GGA-PBEsol run on MgNi3Si2 (P63/mmc) finished: bulk elastic modulus = 139 GPa
r²SCAN run on tetragonal GaIrNiZr (I4̄m2, No. 119) finished: bulk elastic modulus = 192 GPa
r²SCAN run on tetragonal AlLiO₄Ti (P4₁22, No. 91) finished: bulk elastic modulus = 167 GPa
r²SCAN run on rhombohedral Au₂BaGa₂Mg₂ (R3̄m, No. 166) finished: bulk elastic modulus = 58 GPa
r²SCAN run on hexagonal yttrium heptatantalate (YTa₇O₁₉) (P6̄c2, No. 188) finished: bulk elastic modulus = 202 GPa
r²SCAN+U run on orthorhombic lithium manganese(III) oxide finished: bulk elastic modulus = 116 GPa
r²SCAN run on Li2SrSnS4 (I-42m) finished: bulk elastic modulus = 41 GPa
r²SCAN run on monoclinic Rh₂Y₂Zn₃ (C2/m, No. 12) finished: bulk elastic modulus = 101 GPa
r²SCAN run on cubic Al₃CuLa₄O₁₂ (Im3̄m, No. 229) finished: bulk elastic modulus = 206 GPa
r²SCAN run on tetragonal CrF₂SeSn (P4/mmm, No. 123) finished: bulk elastic modulus = 65 GPa
r²SCAN run on orthorhombic N₃NbTh (Cmcm, No. 63) finished: bulk elastic modulus = 175 GPa
r²SCAN run on Sc6Sn2B (Fm-3m) finished: bulk elastic modulus = 74 GPa
HSE run on tetragonal Al₂B₂Ni (P4/mbm, No. 127) finished: bulk elastic modulus = 194 GPa
r²SCAN run on tetragonal lithium titanium silicate (Li₂TiSiO₅) (P4/nmm, No. 129) finished: bulk elastic modulus = 114 GPa
r²SCAN run on orthorhombic Al₄NiSc (Cmcm, No. 63) finished: bulk elastic modulus = 107 GPa
GGA-PBEsol run on Al6P4SbAs (C222) finished: bulk elastic modulus = 77 GPa